At the PBE+U level, MnCoNiF6 (space group P42nm) shows a conventional cell volume of 223.0 Å³, a number of formula units Z of 2 and a volume per atom of 12.39 Å³. According to r2SCAN, L12 FePt3 (space group Pm-3m) (remark: not the ground state) has a conventional cell volume of 58.84 Å³ and a number of atoms in the cell of 4.